MgAl2B6 (P6/mmm) / r²SCAN / heat of formation -0.14 eV/atom
Ca2Al2Ge3 (C2/m) / r²SCAN / Ge–Ge nearest-neighbor distance 2.44 Å / nearest-neighbour Al–Ge distance 2.54 Å / nearest-neighbour Ca–Ge distance 3.00 Å